MgCdO2 in R-3m, -1% biaxial strain in the (0001) plane / PBEsol on HSE06 bands + spin-orbit coupling / electron mobility (directional average, 300 K): 295.4 cm²/(V s) / average electron mobility in the strained plane at 300 K: 270.1 cm²/(V s) / electron mobility perpendicular to the strained plane at 300 K: 346.1 cm²/(V s)